Crystal; Space group; Theory; Total spin moment [μB/formula unit]
B2BeKN3; Cmcm; HSE; 0.00
NiAl2SiO6; R3; r2SCAN+U; 0.00